Crystal  Space group  Functional  Result
tetragonal CaGa2Te4  I-4  r2SCAN+rVV10  band centre from the valence band top (filled shells, Te 5p) -1.73 eV
orthorhombic RbSrInTe3  Cmcm  r2SCAN+rVV10  band centre from the valence band top (filled shells, Te 5s) -10.11 eV; electrons per atom (filled shells, Te 5p) 4.8; band centre from the valence band top (filled shells, Te 5p) -1.48 eV
orthorhombic BaSn2Te3  Pmc2_1  r2SCAN+rVV10  band centre from the valence band top (filled shells, Te 5s) -10.92 eV; electrons per atom (filled shells, Te 5p) 4.6; band centre from the valence band top (filled shells, Te 5p) -2.29 eV
monoclinic TlCrBr4  C2/c  r2SCAN+U+rVV10  band centre from the valence band top (filled shells, Br 4p) -2.17 eV
monoclinic LiTlZn2Br6  C2/c  r2SCAN+rVV10  band centre from the valence band top (filled shells, Br 4p) -2.10 eV
tetragonal Rb2USCl5  I4mm  r2SCAN+U  band centre from the valence band top (filled shells, S 3p) -0.31 eV; electrons per atom (filled shells, Cl 3p) 5.4; band centre from the valence band top (filled shells, Cl 3p) -2.31 eV
cubic Rb2LiEuBr6  Fm-3m  r2SCAN+rVV10  band centre from the valence band top (filled shells, Br 4p) -1.26 eV
monoclinic Ag2In2SeS3  C2  r2SCAN+rVV10  band centre from the valence band top (filled shells, Se 4p) -2.67 eV; electrons per atom (filled shells, S 3p) 4.8; band centre from the valence band top (filled shells, S 3p) -3.10 eV
Rb2NpI4Cl2  C2/m  r2SCAN+U  band centre from the valence band top (filled shells, I 5p) -1.13 eV; electrons per atom (filled shells, Cl 3p) 5.4; band centre from the valence band top (filled shells, Cl 3p) -2.40 eV
KAgCeCl6  P-31c  r2SCAN+rVV10  band centre from the valence band top (filled shells, Ce 4f) -1.66 eV; electrons per atom (filled shells, Cl 3p) 5.4; band centre from the valence band top (filled shells, Cl 3p) -2.27 eV
K2Tl3Br5  C2/m  r2SCAN+rVV10  band centre from the valence band top (filled shells, Br 4p) -1.52 eV
orthorhombic BaCu2ZrS4  I222  r²SCAN  band centre from the valence band top (filled shells, S 3p) -3.29 eV
monoclinic LaSeS  P2_1/c  r²SCAN  band centre from the valence band top (filled shells, S 3p) -2.99 eV
rhombohedral Sn2TeI2  R-3m  r2SCAN+rVV10  band centre from the valence band top (filled shells, Te 5p) -2.75 eV; electrons per atom (filled shells, I 5p) 5.2; band centre from the valence band top (filled shells, I 5p) -2.81 eV
monoclinic RbLuMgTe3  P2_1/m  r2SCAN+rVV10  band centre from the valence band top (filled shells, Te 5s) -10.27 eV; electrons per atom (filled shells, Te 5p) 4.9; band centre from the valence band top (filled shells, Te 5p) -1.80 eV
trigonal RbScVCl6  P-31c  r2SCAN+U+rVV10  band centre from the valence band top (filled shells, Cl 3p) -3.59 eV
CsGdSeS  P63mc  r2SCAN+rVV10  band centre from the valence band top (filled shells, Se 4p) -1.17 eV; electrons per atom (filled shells, S 3p) 4.9; band centre from the valence band top (filled shells, S 3p) -1.61 eV
C8H22MnSi2  P-1  r2SCAN+rVV10  band centre from the valence band top (filled shells, H 1s) -4.99 eV
cubic Th3Bi4  I-43d  r2SCAN+rVV10  band centre from the valence band top (filled shells, Bi 6p) -2.31 eV
rhombohedral KNa2UBr6  R3  r2SCAN+U  band centre from the valence band top (filled shells, Br 4p) -3.22 eV
Ba3Sn2P4  P21/c  r2SCAN+rVV10  band centre from the valence band top (filled shells, P 3p) -1.63 eV
orthorhombic RbHg2BSe4  I222  r2SCAN+rVV10  band centre from the valence band top (filled shells, Se 4p) -2.17 eV
monoclinic CsCuZrBr6  C2  r2SCAN+rVV10  band centre from the valence band top (filled shells, Br 4p) -2.71 eV
monoclinic K2Ag2PaSe4  C2/m  r2SCAN+rVV10  band centre from the valence band top (filled shells, Pa 5f) -0.94 eV; electrons per atom (filled shells, Se 4p) 4.8; band centre from the valence band top (filled shells, Se 4p) -3.17 eV
monoclinic Bi4CdS7  Cm  r2SCAN+rVV10  band centre from the valence band top (filled shells, S 3p) -2.34 eV
orthorhombic ZrGeTeSe3  Cmc2_1  r2SCAN+rVV10  band centre from the valence band top (filled shells, Te 5s) -10.91 eV; electrons per atom (filled shells, Te 5p) 4.3; band centre from the valence band top (filled shells, Te 5p) -2.39 eV; electrons per atom (filled shells, Se 4p) 4.3; band centre from the valence band top (filled shells, Se 4p) -3.43 eV
triclinic AgPuH2Br8  P-1  r2SCAN+rVV10  band centre from the valence band top (filled shells, H 1s) -5.02 eV; electrons per atom (filled shells, Br 4p) 5.2; band centre from the valence band top (filled shells, Br 4p) -1.83 eV
orthorhombic BaGdAuS3  Cmcm  r²SCAN  band centre from the valence band top (filled shells, Au 5d) -3.67 eV; electrons per atom (filled shells, S 3p) 4.9; band centre from the valence band top (filled shells, S 3p) -2.51 eV
rhombohedral Tl4Er3ScS8  R-3m  r2SCAN+rVV10  band centre from the valence band top (filled shells, S 3p) -2.75 eV
cubic Fr2KGdCl6  Fm-3m  r2SCAN+rVV10  band centre from the valence band top (filled shells, Cl 3p) -0.80 eV
orthorhombic Cs5SbSe4Cl2  Amm2  r2SCAN+rVV10  band centre from the valence band top (filled shells, Se 4p) -1.06 eV; electrons per atom (filled shells, Cl 3p) 5.8; band centre from the valence band top (filled shells, Cl 3p) -2.17 eV
orthorhombic Ba2UTe4  Pbam  r2SCAN+rVV10  band centre from the valence band top (filled shells, Te 5s) -10.23 eV; electrons per atom (filled shells, Te 5p) 4.9; band centre from the valence band top (filled shells, Te 5p) -1.89 eV